RhCo₂Ni₂Al₅ (space group #123) / HSE06 (remark: another spin order may be lower) / net moment per formula unit 1.91 μB
B1 beryllium oxide / r²SCAN / total magnetic moment 0.00 μB per formula unit
CuZnTi₂O₆ (space group #146) / PBE (remark: doubtful; another spin order may be lower) / total magnetic moment 1.0 μB per formula unit
La₅Ga₂Al (space group #140) / r²SCAN / M_tot 1.4 μB per formula unit
ZrPtAl (space group #189) / r²SCAN / magnetic moment 0.00 μB per formula unit
cesium hexachlororhenate (space group #225) / RPBE (remark: other calculations of this phase find no net moment) / M_tot 3.00 μB per formula unit
ZrCo₇ (space group #225) / OFR2 (remark: another spin order may be lower) / magnetic moment 9.7 μB/formula unit
BiInSe3 (space group R3m) / r²SCAN / total magnetic moment 0.00 μB/formula unit
FeCuZn₆ (space group #123) / TASK (remark: not the ground state) / net moment per formula unit 2.35 μB
LiHf2N3 (space group Cmcm) / HSE06 / magnetic moment 0.00 μB/formula unit
Cs₃SbBr₆ (space group #225) / r2SCAN+rVV10 / total spin moment per formula unit 0.00 μB
Ni2Ge (space group P63/mmc) / r²SCAN / magnetic moment per formula unit 0.00 μB